| Formula | Symmetry | Case | Method | Remark | Result | observed |
|---|---|---|---|---|---|---|
| AuNCO | P21/m | on the lattice of AgNCO | rev-vdW-DF2 | - | calculated band gap 2.42 eV | - |
| monoclinic Mn2CrCo6Ge3 | No. 12 | - | PET-OMat-S (machine-learned potential) | - | average volume per atom 11.9 Å^3/atom | - |
| amorphous Co55B19P18Zr8 | - | - | r²SCAN | a learned potential made the glass | constant-volume specific heat (harmonic approximation, 500 K) 0.492 J/g·K; constant-volume specific heat (harmonic approximation, 600 K) 0.502 J/g·K | - |
| tetragonal LaPdPtGe2 | No. 129 | - | r²SCAN | - | bulk modulus K 128 GPa | - |
| orthorhombic MgAg3Zn2 | No. 65 | - | r²SCAN | - | bulk resistivity times mean free path along the axis where the product is largest 12.3 ×10⁻¹⁶ Ω m² | - |
| C11H9BrN2O2 | P-1 | - | r²SCAN+rVV10 | - | electron DOS effective mass 5.6 mₑ; CB effective density of states at 300 K 3.3e+20 cm⁻³; energy separation between the two lowest conduction bands 0.11 eV; effective mass of a hole (m*h) 5.8 mₑ; DOS effective mass m*_DOS (holes) 6.2 mₑ; Nv at 300 K 3.9e+20 cm⁻³ | - |
| tetragonal Zr2CuSb3 | No. 115 | - | r²SCAN | - | superconducting pairing gap 0.019 meV; λL 65 nm; coherence length 4100 nm; phonon-enhanced Sommerfeld coefficient 7.5 mJ/(K² mol of formula units); D(EF) including both spins 0.39 per eV per atom; plasma frequency 3.6 eV | - |
| monoclinic Ag2Ga2Te3S | No. 5 | - | HSEsol | - | net magnetic moment μ 0.00 Bohr magnetons per atom | - |
| orthorhombic NiPdIn2 | No. 25 | - | SevenNet-0 (machine-learned potential) | - | largest normal-mode wavenumber at the simulation cell's Brillouin-zone center 190.4 1/cm; total-energy difference E − E(ordered Pmmm) 0.401 meV per atom | - |
| tetragonal Ta2Be | No. 140 | - | r²SCAN | - | g(EF) 0.58 per eV per atom | - |
| monoclinic InTeSe3 | No. 11 | electrons | r²SCAN + SOC | The undoped crystal's own electrons and holes change the coefficient by 10 μV/K or more up to 10²⁰ per cm³ at 300 K, up to 10²⁰ at 600 K and up to 10²¹ at 900 K, and the second set's often at heavier doping and lower temperature too. Those values, of which some even have their sign reversed, hang on the overlap, and on giving electrons and holes the same relaxation time. r2SCAN can close a real gap. HSE06 gives these bands no gap | S at carrier concentration 1e+18 cm⁻³ and T = 900 K 18 μV K⁻¹; S at carrier concentration 1e+19 cm⁻³ and T = 900 K 18 μV K⁻¹; S at carrier concentration 1e+20 cm⁻³ and T = 900 K 14 μV K⁻¹; S at carrier concentration 1e+21 cm⁻³ and T = 900 K -16 μV K⁻¹ | - |
| trigonal NaLiHfBr6 | No. 163 | - | r²SCAN+rVV10 | - | hafnium 5d occupation number per atom 2.5; bromine 4p occupation number per atom 5.5; band center ε_4p − E_VBM of occupied Br states -1.46 eV | - |
| CuAu-ordered Ga2AsP | - | neutral vacancy on the gallium sublattice, Ga-rich | r²SCAN | - | unrelaxed defect formation energy 4.51 eV | - |
| TaNbTe4 | P1 | - | r²SCAN+rVV10 | - | bulk modulus K 41 GPa | - |
| orthorhombic CsRuOsO6 | No. 74 | - | r²SCAN | - | cesium 5p occupation number per atom 6.0; occupied Cs 5p band center relative to the Fermi level -7.49 eV; ruthenium 4d occupation number per atom 5.7; occupied Ru 4d band center relative to the Fermi level -4.38 eV; osmium 5d occupation number per atom 5.0; occupied Os 5d band center relative to the Fermi level -5.65 eV | - |
| rhombohedral FeCl2 | No. 166 | - | optB88-vdW | - | bulk modulus K 30 GPa | bulk modulus 35.3 GPa |
| monoclinic NiPtSe4(100) surface | No. 10 | Se-terminated, with Se and NiPt beneath | r²SCAN+rVV10 | - | surface energy 0.25 J/m^2 | - |
| orthorhombic CsCdAlF6 | No. 74 | - | r²SCAN | - | cesium 5p occupation number per atom 6.0; band center ε_5p − E_VBM of occupied Cs states -4.83 eV; cadmium 4d occupation number per atom 10; band center ε_4d − E_VBM of occupied Cd states -4.78 eV; aluminum 3p occupation number per atom 0.5; band center ε_3p − E_VBM of occupied Al states -3.94 eV | - |
| monoclinic SbB3O6 | No. 5 | - | r²SCAN | - | elastic constant C11 222 GPa; elastic constant C12 68.7 GPa; elastic constant C13 57.9 GPa; elastic constant C22 56.2 GPa; elastic constant C23 12.0 GPa; elastic constant C33 143 GPa | - |
| monoclinic Bi4Te5S | No. 8 | - | r²SCAN+rVV10 shifted to the HSE06 gap | - | long-wavelength index of refraction 4.79; ε_inf 22.9; refractive index at 589 nm 7.02; double refraction at long wavelengths 0.239; birefringence at 589 nm 0.348; threshold energy for direct absorption of 1 per micrometer 1.17 eV | - |
| Rb3Ba2PaS6 | C2/m | - | r²SCAN+rVV10 | - | electron DOS effective mass 19 mₑ; CB effective density of states at 300 K 2.1e+21 cm⁻³; energy separation between the two lowest conduction bands 0.16 eV; effective mass of a hole (m*h) 2.6 mₑ; DOS effective mass m*_DOS (holes) 7.1 mₑ; Nv at 300 K 4.8e+20 cm⁻³ | - |
| ZnV2S4 | Ima2 | - | r²SCAN | - | B/G ratio 2.08; longitudinal sound velocity vL 6.28 km s⁻¹; transverse acoustic velocity 3.40 km s⁻¹; Debye-averaged speed of sound 3.79 km s⁻¹; θD 431 K; minimum phonon thermal conductivity 1.1 W/m·K | - |
| GaSnBi2 | Fm-3m | - | r²SCAN | - | ΔHf 0.26 eV per atom | - |
| orthorhombic Y2PtCu | No. 31 | - | r²SCAN | - | ε″ (interband, 0.5 eV) 71; ε″ (interband, 0.75 eV) 55; ε″ (interband, 1 eV) 38; ε″ (interband, 1.25 eV) 28; ε″ (interband, 1.5 eV) 22; ε″ (interband, 2 eV) 11 | - |
| tetragonal CaCo2B2N(100) surface | No. 139 | 3.4 Å film | PBEsol | - | work function Φ 4.10 eV | - |
| tetragonal Ti5IrPd4 | No. 123 | - | r²SCAN | - | relative change in magnetic moment per unit volumetric strain, (dM/M)/(dV/V) 1.05; hydrostatic bulk modulus 175 GPa | - |
| As2S3 | C2/m | - | r²SCAN + SOC | The undoped crystal's own electrons and holes change the coefficient by 10 μV/K or more up to 10¹⁹ per cm³ at 900 K, and the second set's often at heavier doping and lower temperature too. Those values hang on the gap, and on giving electrons and holes the same relaxation time. r2SCAN usually makes a gap too narrow | intrinsic σ/τ along the most conductive axis at 600 K 0.0033 ×10¹⁸ per Ω m s; intrinsic σ/τ along the most conductive axis at 900 K 0.14 ×10¹⁸ per Ω m s; second-largest eigenvalue of the σ/τ tensor at zero doping and 600 K 0.00050 ×10¹⁸ per Ω m s; second-largest eigenvalue of the σ/τ tensor at zero doping and 900 K 0.020 ×10¹⁸ per Ω m s; electrical conductivity divided by relaxation time (undoped, third-best conducting axis, 600 K) 0.00033 ×10¹⁸ per Ω m s; electrical conductivity divided by relaxation time (undoped, third-best conducting axis, 900 K) 0.012 ×10¹⁸ per Ω m s | - |
| BeMg4S4Te | R3m | - | GW (G₀W₀@r²SCAN) | - | calculated band gap 2.66 eV | - |
| tetragonal La2Pt4AlGe3 | No. 115 | - | r²SCAN | - | distance between the nearest platinum and germanium atoms 2.49 angstrom; distance between the nearest platinum and aluminum atoms 2.54 angstrom; distance between the nearest lanthanum and germanium atoms 3.33 angstrom | - |
| tetragonal Zr2Ni2GaSb | No. 122 | - | r²SCAN | - | static dielectric constant ε0 25.3 | - |
| hexagonal Sc3Ru2RhAl3 | No. 189 | 99Ru Mössbauer spectrum | r²SCAN | - | Ru Mössbauer isomer shift with respect to ruthenium metal 0.14 mm/s; ruthenium nuclear quadrupole coupling e²Qq 0.53 mm/s; ruthenium electric field gradient (Vzz) 6.82 ×10²¹ V/m²; EFG asymmetry parameter η at the Ru site 0.00 | - |
| orthorhombic W5CrIr6 | No. 71 | - | r²SCAN | - | free-carrier plasma frequency 4.59 eV; RMS Fermi velocity 5.23 ×10⁵ m/s; interconnect figure of merit ρλ 13.2 ×10⁻¹⁶ Ω m²; lowest plasma frequency ωp 3.84 eV; maximum plasma frequency 5.64 eV; figure of merit ρλ along the optimal transport axis 8.65 ×10⁻¹⁶ Ω m² | - |